| crystal | symmetry | functional | unit cell volume (hexagonal axes, 30 atoms) [Å³] | volume per atom [Å³] |
|---|---|---|---|---|
| GaAlO3 | R32 | DFT-HSE06 | 271.2 | 9.040 |